{"formula": "EuOF", "sg": "P4/nmm", "xc": "DFT-r2SCAN", "total spin moment per formula unit [μB]": 6.0}
{"formula": "BaGa2SnTe6", "sg": "P1", "xc": "r²SCAN+rVV10", "magnetic moment [μB/formula unit]": 0.00}
{"formula": "Cr3Pt7", "sg": "C2/m", "xc": "DFT-HSE06", "remark": "another spin order may be lower", "magnetic moment per formula unit [μB]": 9.60}
{"formula": "CsCoO2", "sg": "Fdd2", "xc": "r²SCAN+U", "net magnetic moment [μB/formula unit]": 0.00}
{"formula": "Mn2VO4", "sg": "I41/amd", "xc": "r²SCAN+U", "net magnetic moment per formula unit [μB]": 0.00}
{"formula": "MgBeSi2", "sg": "P42/nmc", "xc": "DFT-r2SCAN", "total magnetic moment [μB per formula unit]": 0.00}
{"formula": "cubic iron disulfide", "xc": "vdW-DF-cx", "magnetic moment per formula unit [μB]": 0.00}
{"formula": "DyNiGa4", "sg": "Cmcm", "xc": "DFT-r2SCAN", "remark": "4f moments left out", "net moment [μB/formula unit]": 0.00}
{"formula": "Nb2Co3Ag", "sg": "R-3m", "xc": "optB88-vdW", "remark": "another spin order may be lower", "total magnetic moment [μB per formula unit]": 4.15}
{"formula": "Fe4PdPt4", "sg": "I4/mmm", "xc": "DFT-PBEsol", "remark": "another spin order may be lower", "net magnetic moment per formula unit [μB]": 12.88}
{"formula": "LiCrTe2", "sg": "R-3m", "xc": "DFT-HSE06", "remark": "other calculations of this phase find no net moment", "net magnetic moment [μB per formula unit]": 3.0}
{"formula": "Rh3CoGa2", "sg": "P-3m1", "xc": "MN15-L", "remark": "another spin order may be lower", "total magnetic moment [μB per formula unit]": 2.95}
{"formula": "AuSbO3", "sg": "C2/m", "xc": "r²SCAN+rVV10", "magnetic moment [μB per formula unit]": 0.00}
{"formula": "Sr4CuMn2O9", "sg": "P1", "xc": "r²SCAN+U", "total spin moment [μB/formula unit]": 1.00}
{"formula": "Cs2CuTaSe4", "sg": "Fddd", "xc": "r²SCAN+rVV10", "net moment [μB per formula unit]": 0.00}
{"formula": "FeMn3O7", "sg": "R-3", "xc": "DFT-r2SCAN", "remark": "another spin order may be lower", "net moment [μB per formula unit]": 4.99}
{"formula": "GaNb3S6", "sg": "Cm", "xc": "DFT-HSE06", "total spin moment [μB per formula unit]": 0.00}
{"formula": "CuPt-ordered GaAlAs2", "xc": "DFT-r2SCAN", "magnetic moment per formula unit [μB]": 0.00}
{"formula": "Heusler ErAu2In", "xc": "DFT-PBEsol", "remark": "4f moments left out", "net moment [μB/formula unit]": 0.00}
{"formula": "Mg5TiGa2", "sg": "C222", "xc": "DFT-HSE06", "remark": "another spin order may be lower", "total spin moment per formula unit [μB]": 2.07}
{"formula": "TiFeSb", "sg": "Pnma", "xc": "DFT-r2SCAN", "total magnetic moment [μB/formula unit]": 0.00}
{"formula": "dicobalt boride", "sg": "I4/mcm", "xc": "WC", "net magnetic moment per formula unit [μB]": 1.93}
{"formula": "Mn2Co5SiB2", "sg": "P4/mbm", "xc": "DFT-r2SCAN", "total spin moment per formula unit [μB]": 9.66}
{"formula": "Y3BiO4Br4", "sg": "P4mm", "xc": "DFT-r2SCAN", "net moment per formula unit [μB]": 0.00}